| crystal | space group | functional | result |
|---|---|---|---|
| ScTi4C4O | I4/mmm | r²SCAN | shear modulus 183 GPa; elastic modulus 436 GPa |
| URbO$_{3}$ | No. 221 | r²SCAN | shear modulus 75 GPa; elastic modulus 193 GPa |
| Fe$_{2}$Ge | No. 62 | r²SCAN | shear modulus 47.8 GPa; elastic modulus 126 GPa; Poisson ratio (ν) 0.31; ρ 8.03 g/cm^3; bulk modulus of elasticity 105 GPa; A^U 2.4 |
| NbIrAl | P-62m | r²SCAN | shear modulus 96.6 GPa; elastic modulus 253 GPa; Poisson ratio (ν) 0.31; ρ 11.1 g/cm^3; bulk modulus of elasticity 220 GPa; A^U 0.12 |
| Al$_{2}$CuBa | No. 63 | r²SCAN | shear modulus 32.2 GPa; elastic modulus 79.4 GPa; Poisson ratio (ν) 0.23; ρ 4.45 g/cm^3; bulk modulus of elasticity 48.8 GPa; A^U 0.65 |
| Cu$_{2}$La$_{3}$ | No. 139 | r²SCAN | shear modulus 20.3 GPa; elastic modulus 52.4 GPa; Poisson ratio (ν) 0.29; ρ 6.70 g/cm^3; bulk modulus of elasticity 40.9 GPa; A^U 0.07 |
| Ca2LaCu4Si4 | Immm | r²SCAN | shear modulus 46.5 GPa; elastic modulus 119 GPa; Poisson ratio (ν) 0.28; ρ 4.76 g/cm^3; bulk modulus of elasticity 87.4 GPa; A^U 0.13 |
| Ag2TeSe2S | Cc | r2SCAN+rVV10 | shear modulus 10.5 GPa; elastic modulus 26.9 GPa; Poisson ratio (ν) 0.28; ρ 6.43 g/cm^3; bulk modulus of elasticity 15.4 GPa; A^U 1.9 |
| AgInS$_{2}$ (silver indium disulfide) | No. 156 | r²SCAN | shear modulus 17 GPa; elastic modulus 47 GPa |
| Mo$_{4}$ErNa$_{5}$O$_{16}$ | No. 88 | r²SCAN | shear modulus 24.6 GPa; elastic modulus 64.6 GPa; Poisson ratio (ν) 0.31; ρ 4.22 g/cm^3; bulk modulus of elasticity 57.4 GPa; A^U 0.22 |
| strontium palladium rhodium oxide (Sr₂PdRhO₆) | C2/m, #12 | r²SCAN | shear modulus 55.8 GPa; elastic modulus 150 GPa; Poisson ratio (ν) 0.35; ρ 6.49 g/cm^3; bulk modulus of elasticity 161 GPa; A^U 0.92 |
| Co$_{2}$SrAs$_{2}$ | No. 139 | r²SCAN | shear modulus 41.2 GPa; elastic modulus 104 GPa; Poisson ratio (ν) 0.27; ρ 6.47 g/cm^3; bulk modulus of elasticity 73.3 GPa; A^U 0.87 |